DFT results

SrAl2Sb2O7 in R32 was studied in derived from diffusion Monte Carlo on cohesion (with LDA's fixed nodes) and from the RPA on formation and cohesion (on r²SCAN's orbitals), where its RPA underestimate of E<sub>coh</sub> equals 0.26 eV atom⁻¹. Within HSE06, the V<sub>S</sub> defect in tetragonal Cu<sub>2</sub>GaBS<sub>4</sub> in I-4, No. 82 (remark: further charges may be stable) is found to have a (0/2+) charge transition level above the VBM of 0.45 eV, a (0/2+) charge transition level below the CBM of 2.63 eV, a (−/0) charge transition level above the VBM of 1.93 eV, a (−/0) charge transition level below the CBM of 1.15 eV, a (2−/−) charge transition level above the VBM of 2.21 eV and a (2−/−) charge transition level below the CBM of 0.87 eV. trigonal SrBePH in P3m1, No. 156 was studied in HSE06, where its theoretical bandgap equals 2.12 eV. monoclinic yttrium magnesium selenide Y<sub>4</sub>MgSe<sub>7</sub> in Cm, No. 8 was studied in r²SCAN + SOC (remark: The undoped crystal's own electrons and holes change the coefficient by 10 μV/K or more up to 10¹⁸ per cm³ at 900 K, and the second set's often at heavier doping and lower temperature too. Those values hang on the gap, and on giving electrons and holes the same relaxation time. r2SCAN usually makes a gap too narrow. HSE06 gives these bands a gap of 1.31 eV), where its Seebeck coefficient along the most conductive principal axis at 600 K without doping equals -676 μV/K, its Seebeck coefficient along the most conductive principal axis at 900 K without doping equals -468 μV/K, its Seebeck coeff. (intrinsic, 2nd most conductive direction, 600 K) equals 879 μV/K, its Seebeck coeff. (intrinsic, 2nd most conductive direction, 900 K) equals 661 μV/K, its zero-doping Seebeck coefficient at 600 K in the third most conductive principal direction equals -206 μV/K and its zero-doping Seebeck coefficient at 900 K in the third most conductive principal direction equals -153 μV/K. orthorhombic In<sub>5</sub>Se<sub>5</sub>Br in Pmn2<sub>1</sub>, No. 31 was studied in r²SCAN+rVV10, where its Bader partial charge averaged over In sites equals 0.98 e, its Bader partial charge averaged over Se sites equals -0.85 e and its Bader partial charge averaged over Br sites equals -0.67 e. bismuthinite (Bi2S3) in Pnma (on the r2SCAN+rVV10 structure) was studied in CAM-B3LYP, where its theoretical minimum direct band gap equals 4.39 eV. Experiment gives Bi2S3 (Pnma) a smallest direct gap of 1.7 eV (electrodeposited film). hexagonal Y-Nb-Sn compound YNb<sub>6</sub>Sn<sub>6</sub> in P6/mmm, No. 191 was studied in r2SCAN, where its σ<sub>abs</sub>/V for a small spherical nanoparticle in water at λ = 400–700 nm equals 14 μm²/μm³ and its σ<sub>abs</sub>/V for a small spherical nanoparticle in water at λ = 700–1350 nm equals 4.7 μm²/μm³. Within r²SCAN+rVV10, Pm-3m NiAl(110) on I-42d AgGaTe2(110) (remark: this method failed a lab check: work of separation) is found to have an interface separation energy of 1.24 J m⁻².